Calculated properties

We ran r²SCAN+rVV10 on ScTbSb (P4/nmm) and found that its shear modulus is 47.4 GPa, its modulus of elasticity is 118 GPa, its lateral contraction ratio ν is 0.24, its density is 7.09 g cm⁻³, its inverse volume compressibility is 76.7 GPa and its elastic anisotropy (universal index) is 0.39.

We ran r2SCAN on NiRhSe6 (P-1) and found that its shear modulus is 27.0 GPa, its modulus of elasticity is 64.7 GPa, its lateral contraction ratio ν is 0.20, its density is 5.73 g cm⁻³, its inverse volume compressibility is 22.5 GPa and its elastic anisotropy (universal index) is 6.5.

When CeCrP2O8 (P-3) is calculated with r²SCAN+U, the shear modulus is 59.3 GPa, the modulus of elasticity is 139 GPa, the lateral contraction ratio ν is 0.17, the density is 4.47 g cm⁻³, the inverse volume compressibility is 63.1 GPa and the elastic anisotropy (universal index) is 1.2.

We ran r2SCAN on RbGeIO6 (P312) and found that its shear modulus is 31 GPa and its modulus of elasticity is 80 GPa.